First-principles data

Calculations on the tin-phosphorus pair (Sn_Ge–P_Si) in zinc-blende Si0.5Ge0.5 (F-43m) (modeled as an ordered alloy) with HSE06 hybrid DFT (remark: P_Si–Sn_Ge(+1) can rearrange into a lower defect; P_Si(+1) can rearrange into a lower defect; Sn_Ge(0) can rearrange into a lower defect) yield a pair binding energy (isolated defects minus complex) for P_Si^{+} + Sn_Ge^{0} -> (P_Si-Sn_Ge)^{+} of 0.18 eV.

With HSE06 hybrid DFT, we obtain for the magnesium-aluminum pair (Mg_Ga–Al_Ga) in monoclinic gallium sesquioxide a pair binding energy (isolated defects minus complex) for Fermi level at the host's own trapped hole's level of 0.17 eV, a pair binding energy (isolated defects minus complex) for Fermi energy at mid-gap of 0.02 eV, a pair binding energy (isolated defects minus complex) for Fermi energy at the conduction band edge of 0.02 eV and a pair binding energy (isolated defects minus complex) for neutral pair from neutral constituents of 0.06 eV.

With HSE06 hybrid DFT, we obtain for the vacancy-hafnium pair (V_Al–Hf_Al) in theta-aluminum(III) oxide (C2/m) (remark: v_Al(-3) may not be converged) a pair binding energy (isolated defects minus complex) for Hf_Al^{+} + V_Al^{3-} -> (Hf_Al-V_Al)^{2-} of 1.65 eV.

With HSE06 hybrid DFT, we obtain for the vacancy-phosphorus pair (V_Ge–P_Ge) in α-quartz germanium(IV) oxide (remark: the host may rearrange around P_Ge–v_Ge(0); P_Ge–v_Ge can rearrange into a lower defect; v_Ge can rearrange into a lower defect) a pair binding energy (isolated defects minus complex) for neutral pair from neutral constituents of 3.80 eV.

With r2SCAN meta-GGA, we obtain for the hydrogen-vacancy pair (H_i–V_Si) in alpha-quartz silicon(IV) oxide (P3_221) a pair binding energy (isolated defects minus complex) for V_Si^{0} + H_i^{+} -> (V_Si-H_i)^{+} of 1.86 eV and a pair binding energy (isolated defects minus complex) for V_Si^{-} + H_i^{+} -> (V_Si-H_i)^{0} of 3.69 eV.

Calculations on the lithium-carbon pair (Li_i–C_O) in monoclinic hafnium(IV) oxide with HSE06 hybrid DFT (remark: the host may rearrange around C_O–Li_i(+7); C_O–Li_i(+7) may not be converged; the host may rearrange around C_O(+6); C_O(+6) may not be converged) yield a pair binding energy (isolated defects minus complex) for Fermi level at the host's own trapped hole's level of -0.90 eV.

Calculations on La on Hf's site next to La on Hf's site in HfSiO4 (I41/amd) with HSE06 hybrid DFT yield a pair binding energy (isolated defects minus complex) for La_Hf^{0} + La_Hf^{+} -> (La_Hf-La_Hf)^{+} of -0.03 eV, a pair binding energy (isolated defects minus complex) for La_Hf^{0} + La_Hf^{0} -> (La_Hf-La_Hf)^{0} of 0.00 eV, a pair binding energy (isolated defects minus complex) for La_Hf^{-} + La_Hf^{0} -> (La_Hf-La_Hf)^{-} of 0.03 eV and a pair binding energy (isolated defects minus complex) for La_Hf^{-} + La_Hf^{-} -> (La_Hf-La_Hf)^{2-} of -0.27 eV.

Calculations on the silicon-oxygen pair (Si_N–O_N) in beta-trisilicon tetranitride with r2SCAN meta-GGA (remark: the host may rearrange around O_N(-1)) yield a pair binding energy (isolated defects minus complex) for O_N^{-} + Si_N^{-} -> (O_N-Si_N)^{2-} of 0.34 eV.

Calculations on C on Si's site next to Sn on Si's site in diamond cubic Si (Fd-3m) with HSE06 hybrid DFT yield a pair binding energy (isolated defects minus complex) for C_Si^{0} + Sn_Si^{0} -> (C_Si-Sn_Si)^{0} of 0.32 eV.

Calculations on an oxygen–indium divacancy (V_O–V_In) in bixbyite diindium trioxide with HSE06 hybrid DFT yield a pair binding energy (isolated defects minus complex) for Fermi energy at the conduction band edge of 3.04 eV and a pair binding energy (isolated defects minus complex) for neutral pair from neutral constituents of 3.38 eV.

Calculations on the oxygen-sodium pair (O_F–Na_Ca) in calcium difluoride (CaF2) (Fm-3m) with PBE0 (remark: the host may rearrange around Na_Ca–O_F(0); the host may rearrange around O_F(+1)) yield a pair binding energy (isolated defects minus complex) for Na_Ca^{-} + O_F^{+} -> (Na_Ca-O_F)^{0} of 0.92 eV.

Calculations on an oxygen–lanthanum divacancy (V_O–V_La) in hexagonal lanthanum sesquioxide with HSE06 hybrid DFT yield a pair binding energy (isolated defects minus complex) for V_La^{3-} + V_O^{2+} -> (V_La-V_O)^{-} of 1.38 eV, a pair binding energy (isolated defects minus complex) for V_La^{3-} + V_O^{+} -> (V_La-V_O)^{2-} of 0.64 eV and a pair binding energy (isolated defects minus complex) for V_La^{3-} + V_O^{0} -> (V_La-V_O)^{3-} of -0.16 eV.

Calculations on As on Si's site next to P on C's site in 4H-SiC (P63mc) with HSE06 hybrid DFT (remark: As_Si–P_C(+2) can rearrange into a lower defect) yield a pair binding energy (isolated defects minus complex) for As_Si^{+} + P_C^{+} -> (As_Si-P_C)^{2+} of -0.52 eV.

Calculations on the hydrogen-phosphorus pair (H_i–P_Se) in 2H-tungsten(IV) selenide (P6_3/mmc) with HSE06 hybrid DFT yield a pair binding energy (isolated defects minus complex) for Fermi energy at the valence band edge of 1.32 eV, a pair binding energy (isolated defects minus complex) for Fermi energy at mid-gap of 1.46 eV, a pair binding energy (isolated defects minus complex) for Fermi energy at the conduction band edge of 1.19 eV and a pair binding energy (isolated defects minus complex) for neutral pair from neutral constituents of 2.50 eV.

Calculations on the vacancy-magnesium pair (V_Ga–Mg_Ga) in zinc-blende gallium monoarsenide (F-43m) with HSE06 hybrid DFT (remark: Mg_Ga–v_Ga can rearrange into a lower defect; v_Ga can rearrange into a lower defect) yield a pair binding energy (isolated defects minus complex) for Mg_Ga^{-} + V_Ga^{-} -> (Mg_Ga-V_Ga)^{2-} of 0.12 eV, a pair binding energy (isolated defects minus complex) for Mg_Ga^{-} + V_Ga^{2-} -> (Mg_Ga-V_Ga)^{3-} of -0.27 eV and a pair binding energy (isolated defects minus complex) for Mg_Ga^{-} + V_Ga^{3-} -> (Mg_Ga-V_Ga)^{4-} of -0.78 eV.

With r2SCAN meta-GGA, we obtain for the sulfur-magnesium pair (S_C–Mg_C) in diamond (carbon) a pair binding energy (isolated defects minus complex) for Mg_C^{0} + S_C^{2+} -> (Mg_C-S_C)^{2+} of 2.45 eV, a pair binding energy (isolated defects minus complex) for Mg_C^{-} + S_C^{2+} -> (Mg_C-S_C)^{+} of 4.36 eV, a pair binding energy (isolated defects minus complex) for Mg_C^{-} + S_C^{+} -> (Mg_C-S_C)^{0} of 5.50 eV and a pair binding energy (isolated defects minus complex) for Mg_C^{2-} + S_C^{0} -> (Mg_C-S_C)^{2-} of 2.02 eV.

With HSE06 hybrid DFT, we obtain for the vacancy-zinc pair (V_Ga–Zn_Ga) in CuAu-I ordered In0.5Ga0.5As (P-4m2) (modeled as an ordered alloy) (remark: Zn_Ga–v_Ga(-2) is lower with its parts further apart; the host may rearrange around Zn_Ga–v_Ga(-2); Zn_Ga–v_Ga can rearrange into a lower defect; v_Ga can rearrange into a lower defect) a pair binding energy (isolated defects minus complex) for Fermi energy at mid-gap of -0.06 eV and a pair binding energy (isolated defects minus complex) for Fermi energy at the conduction band edge of -0.44 eV.

Calculations on the zinc-gallium pair (Zn_Sn–Ga_Sn) in cassiterite (tin(IV) oxide) with r2SCAN meta-GGA yield a pair binding energy (isolated defects minus complex) for Ga_Sn^{-} + Zn_Sn^{-} -> (Ga_Sn-Zn_Sn)^{2-} of -0.16 eV and a pair binding energy (isolated defects minus complex) for Ga_Sn^{-} + Zn_Sn^{2-} -> (Ga_Sn-Zn_Sn)^{3-} of -0.72 eV.

Calculations on C on N's site next to a vacancy of Al in wurtzite AlN (P63mc) with HSE06 hybrid DFT (remark: C_N–v_Al(-4) may not be converged; C_N–v_Al can rearrange into a lower defect; v_Al can rearrange into a lower defect) yield a pair binding energy (isolated defects minus complex) for C_N^{-} + V_Al^{3-} -> (C_N-V_Al)^{4-} of -1.99 eV.

With PBE0, we obtain for the phosphorus-fluorine pair (P_Si–F_O) in sinoite (disilicon dinitride oxide) a pair binding energy (isolated defects minus complex) for F_O^{+} + P_Si^{+} -> (F_O-P_Si)^{2+} of -1.30 eV, a pair binding energy (isolated defects minus complex) for F_O^{-} + P_Si^{+} -> (F_O-P_Si)^{0} of 2.18 eV and a pair binding energy (isolated defects minus complex) for F_O^{-} + P_Si^{-} -> (F_O-P_Si)^{2-} of 1.01 eV.

Calculations on the vacancy-sodium pair (V_Sn–Na_Sn) in alpha-tin(II) oxide with r2SCAN meta-GGA yield a pair binding energy (isolated defects minus complex) for Na_Sn^{-} + V_Sn^{2-} -> (Na_Sn-V_Sn)^{3-} of -0.19 eV.

With PBE0, we obtain for the vacancy-nitrogen pair (V_Mg–N_O) in B1 magnesium monoxide (remark: N_O–v_Mg(+5) may not be converged; N_O–v_Mg can rearrange into a lower defect; N_O(+4) may not be converged) a pair binding energy (isolated defects minus complex) for N_O^{4+} + V_Mg^{+} -> (N_O-V_Mg)^{5+} of 5.39 eV.